Simulation summary

Crystal & Space group & Theory & Result & experiment \\
\hline
BaLaPd8B2 & P6/mmm & r2SCAN & energy above hull 4 meV/atom; cohesive energy 4.86 eV/atom; states at Fermi level 0.29 per eV per atom; unenhanced Sommerfeld coefficient 8.3 mJ/(mol K²); density 9.38 g/cm³ & - \\
Al4Ni2HfY & Amm2, No. 38 & r2SCAN & energy above hull 29 meV/atom; cohesive energy 4.91 eV/atom; states at Fermi level 0.26 per eV per atom; unenhanced Sommerfeld coefficient 4.88 mJ/(mol K²); density 6.26 g/cm³; formation energy with spin-orbit coupling -0.637 eV/atom & - \\
Pt4Ca3As4 & Pmmm, No. 47 & r2SCAN & energy above hull 52 meV/atom; cohesive energy 4.67 eV/atom; states at Fermi level 0.47 per eV per atom; unenhanced Sommerfeld coefficient 12.2 mJ/(mol K²); density 9.04 g/cm³; formation energy with spin-orbit coupling -0.968 eV/atom & - \\
Ta4C2SbAs & P-6m2 & r2SCAN & energy above hull 93 meV/atom; cohesive energy 7.07 eV/atom; states at Fermi level 0.43 per eV per atom; unenhanced Sommerfeld coefficient 8.08 mJ/(mol K²); density 13.09 g/cm³; formation energy with spin-orbit coupling -0.507 eV/atom & - \\
Y8S11 & Cmcm, No. 63 & r2SCAN & energy above hull 4 meV/atom; cohesive energy 5.83 eV/atom; states at Fermi level 0.15 per eV per atom; unenhanced Sommerfeld coefficient 6.5 mJ/(mol K²); density 4.06 g/cm³ & - \\
inverse Heusler Mn2NiGa & F-43m & r2SCAN & energy above hull 33 meV/atom; cohesive energy 3.74 eV/atom; states at Fermi level 0.49 per eV per atom; unenhanced Sommerfeld coefficient 4.64 mJ/(mol K²); density 7.64 g/cm³ & - \\
Ce4B2N5 & C2/m & r2SCAN & energy above hull 0.0 meV/atom; cohesive energy 6.33 eV/atom; states at Fermi level 0.59 per eV per atom; unenhanced Sommerfeld coefficient 15.3 mJ/(mol K²); density 7.18 g/cm³ & Ce4B2N5 (monoclinic): density 7.03 g/cm³ (calculated from X-ray cell) \\
Pu3Cl3F5 & P-62m & r2SCAN & energy above hull 87 meV/atom; cohesive energy 5.03 eV/atom; states at Fermi level 0.84 per eV per atom; unenhanced Sommerfeld coefficient 21.9 mJ/(mol K²); density 6.02 g/cm³; formation energy with spin-orbit coupling -3.333 eV/atom & - \\
Ga2Pt4U3 & C2/m, No. 12 & r2SCAN & energy above hull 0.0 meV/atom; cohesive energy 5.87 eV/atom; states at Fermi level 0.67 per eV per atom; unenhanced Sommerfeld coefficient 14.13 mJ/(mol K²); density 15.51 g/cm³; formation energy with spin-orbit coupling -0.895 eV/atom & - \\
Pu2Br4F & R-3m & r2SCAN+U & energy above hull 23 meV/atom; states at Fermi level 1.36 per eV per atom; unenhanced Sommerfeld coefficient 22.40 mJ/(mol K²); density 6.74 g/cm³; states at Fermi level with spin-orbit coupling 1.27 per eV per atom & - \\
Bi2CrY6 & P-62m, No. 189 & r2SCAN+rVV10 & energy above hull 0.0 meV/atom; cohesive energy 4.41 eV/atom; states at Fermi level 0.51 per eV per atom; unenhanced Sommerfeld coefficient 10.80 mJ/(mol K²); density 6.39 g/cm³; formation energy with spin-orbit coupling -0.518 eV/atom & - \\
PtNiV6 & Pm-3, No. 200 & r2SCAN & energy above hull 21 meV/atom; cohesive energy 5.12 eV/atom; states at Fermi level 1.08 per eV per atom; unenhanced Sommerfeld coefficient 20.32 mJ/(mol K²); density 8.82 g/cm³; formation energy with spin-orbit coupling -0.328 eV/atom & - \\
Sc5CuSe4 & I4/m, No. 87 & r2SCAN & energy above hull 28 meV/atom; cohesive energy 4.91 eV/atom; states at Fermi level 0.30 per eV per atom; unenhanced Sommerfeld coefficient 7.1 mJ/(mol K²); density 4.98 g/cm³ & - \\
MgZr2Sn & I4/mmm & r2SCAN & energy above hull 66 meV/atom; cohesive energy 4.45 eV/atom; states at Fermi level 0.53 per eV per atom; unenhanced Sommerfeld coefficient 4.96 mJ/(mol K²); density 6.23 g/cm³; formation energy with spin-orbit coupling -0.361 eV/atom & - \\
PdCeCsS3 & P2_1/m, No. 11 & r2SCAN+rVV10 & energy above hull 89 meV/atom; cohesive energy 4.64 eV/atom; states at Fermi level 0.23 per eV per atom; unenhanced Sommerfeld coefficient 3.24 mJ/(mol K²); density 4.66 g/cm³ & - \\
Tc2NiKO8 & C2/m, No. 12 & r2SCAN+U & energy above hull 65 meV/atom; states at Fermi level 0.27 per eV per atom; unenhanced Sommerfeld coefficient 7.7 mJ/(mol K²); density 3.65 g/cm³ & - \\
AuSc6P2Se3 & C2/m, No. 12 & r2SCAN & energy above hull 61 meV/atom; cohesive energy 5.13 eV/atom; states at Fermi level 0.51 per eV per atom; unenhanced Sommerfeld coefficient 14.3 mJ/(mol K²); density 5.27 g/cm³; formation energy with spin-orbit coupling -1.641 eV/atom & - \\
NbTiGe & I4/mmm, No. 139 & r2SCAN & energy above hull 46 meV/atom; cohesive energy 5.58 eV/atom; states at Fermi level 0.53 per eV per atom; unenhanced Sommerfeld coefficient 3.78 mJ/(mol K²); density 6.97 g/cm³ & - \\
GaPdRhTi & F-43m, No. 216 & r2SCAN & energy above hull 60 meV/atom; cohesive energy 5.02 eV/atom; states at Fermi level 0.79 per eV per atom; unenhanced Sommerfeld coefficient 7.48 mJ/(mol K²); density 9.35 g/cm³ & - \\
Cu2InSnS4 & I-42m & r2SCAN & energy above hull 94 meV/atom; cohesive energy 3.61 eV/atom; states at Fermi level 0.38 per eV per atom; unenhanced Sommerfeld coefficient 7.20 mJ/(mol K²); density 4.60 g/cm³; formation energy with spin-orbit coupling -0.450 eV/atom & - \\
Ag2Au4Zn9 & P-3m1 & r2SCAN & energy above hull 53 meV/atom; cohesive energy 2.30 eV/atom; states at Fermi level 0.18 per eV per atom; unenhanced Sommerfeld coefficient 6.1 mJ/(mol K²); density 11.23 g/cm³; formation energy with spin-orbit coupling -0.129 eV/atom & - \\
AlZn4Ag7 & C2/m, No. 12 & r2SCAN & energy above hull 30 meV/atom; cohesive energy 2.49 eV/atom; states at Fermi level 0.24 per eV per atom; unenhanced Sommerfeld coefficient 7.0 mJ/(mol K²); density 9.06 g/cm³ & - \\
GaAu2LaGe & P4/nmm, No. 129 & r2SCAN & energy above hull 0.0 meV/atom; cohesive energy 4.23 eV/atom; states at Fermi level 0.34 per eV per atom; unenhanced Sommerfeld coefficient 4.05 mJ/(mol K²); density 10.77 g/cm³; formation energy with spin-orbit coupling -0.757 eV/atom & - \\
TiIr4Zn2In & P4/mmm & r2SCAN & energy above hull 55 meV/atom; cohesive energy 5.30 eV/atom; states at Fermi level 0.18 per eV per atom; unenhanced Sommerfeld coefficient 3.44 mJ/(mol K²); density 15.08 g/cm³; formation energy with spin-orbit coupling -0.464 eV/atom & - \\